DFT results

When CaAl2C2 [P-3m1] is calculated with HSEsol, the calculated band gap is 1.55 eV.
When CrSn3P4 [R-3m] is calculated with r2SCAN+rVV10 (remark: the magnetic order is undecided), the largest atomic moment is 3.24 μB, the magnetisation is 0.27 T, the size of the spin polarisation at Fermi level is 9 % and the lead of parallel spins over the best other order is 3 meV per magnetic atom.
When La2Rh2Ga [Cmce] is calculated with r²SCAN, the shear modulus is 10.6 GPa, the Young's modulus is 30.6 GPa, the Poisson ratio is 0.44, the density is 8.34 g/cm³, the hydrostatic bulk modulus is 77.1 GPa and the universal anisotropy index is 5.7.
We ran r²SCAN on HfTi2C (100) [Cmmm] and found that its surface energy is 1.98 J/m².
When F migration by the vacancy mechanism in HfO2 (monoclinic, on O's site, paired with a vacancy of O, charge +1) is calculated with r²SCAN (remark: this method missed its lab check), the migration barrier (within the (1 0 0) plane) is 2.98 eV.
We ran r²SCAN on Ag3TaO4 [C2/c] and found that its nearest neighbours (Ta–O) is 1.85 Å and its nearest neighbours (Ag–O) is 2.15 Å.
When Ga2S3 (0001) [R-3m] (top layer S, then Ga) is calculated with r2SCAN+rVV10, the calculated gap at face is 0.51 eV.
When Cu9ZnAl2 [P4/mmm] is calculated with r²SCAN, the width of hyperbolic range is 0.00 eV and the mean interband ε2 from 800 to 2500 nm is 13.